Within r²SCAN, LaZrPd2Ge2 [P-3m1, No. 164] is found to have a conventional cell volume of 121.0 Å³ and a number of atoms in the cell of 6.

Within r2SCAN+rVV10, bismuth trioxide (Bi2O3) [Pnma, No. 62] is found to have a volume of the conventional unit cell (20 atoms) of 330.0 Å³.

TiSSe4O12 [P-1, No. 2] was studied in r²SCAN, where its volume of the conventional unit cell equals 248.8 Å³ and its number of atoms in the cell equals 18.

lithium gallium sulfide (LiGaS2) [I-42d, No. 122] was studied in HSE06, where its unit cell volume equals 319.9 Å³ and its number of atoms in the cell equals 16.

Sc4MgPdZn2 [R-3m, No. 166] was studied in r²SCAN, where its cell volume V (hexagonal axes) equals 463.2 Å³ and its number of atoms in the cell equals 24.

Nb2Ir6B [Fm-3m, No. 225] was studied in r²SCAN, where its volume of the conventional unit cell equals 508.7 Å³ and its number of atoms in the cell equals 36.

Na2HfSb2 [P-3m1, No. 164] was studied in r²SCAN, where its cell volume V equals 137.4 Å³, its number of formula units Z equals 1 and its volume per atom equals 27.48 Å³.

V4FeRh4 [I4/mmm] was studied in r²SCAN, where its unit cell volume equals 240.7 Å³ and its number of formula units Z equals 2.

Within PBEsol, Pb2HgS3 [Cmcm] is found to have a volume of the conventional unit cell of 578.8 Å³ and a number of formula units Z of 4.

Within PET-OMat-S (machine-learned potential), Ni3Sn-type Mg0.75Cd0.25 is found to have a unit cell volume (8 atoms) of 174.9 Å³ and a volume per atom of 21.86 Å³.

Ti2H5 [R-3m, No. 166] was studied in PBEsol, where its unit cell volume (hexagonal axes) equals 128.1 Å³, its number of formula units Z equals 3 and its volume per atom equals 6.100 Å³.

SnGeSi2Se8 [Imm2, No. 44] was studied in PBE, where its unit cell volume (24 atoms) equals 603.2 Å³.